{"formula": "MgV2O4", "sg": "I41/a, tetragonal", "xc": "DFT (HSE06)", "HSE06 generalized Kohn–Sham gap underlying the G₀W₀ calculation [eV]": 2.81}